DFT results

(Sn0.73Si0.27)O2 glass; r²SCAN with HSE06's shift (remark: a learned potential made the glass); RI at 633 nm: 1.884
tin gallium zinc oxide glass (Sn0.65Ga0.27Zn0.08O1.785); r²SCAN with HSE06's shift (remark: a learned potential made the glass); RI at 633 nm: 2.031
amorphous In91Sn9 oxide; r²SCAN with HSE06's shift (remark: a learned potential made the glass); RI at 633 nm: 2.158
indium silicon zinc oxide glass (In0.62Si0.19Zn0.19O1.5); r²SCAN with HSE06's shift (remark: a learned potential made the glass); RI at 633 nm: 1.979
Si0.429B0.571:H glass (37 at.% H, 2.069 g/cc); r²SCAN with HSE06's shift (remark: a learned potential made the glass; this method failed a lab check: refractive index); RI at 633 nm: 3.333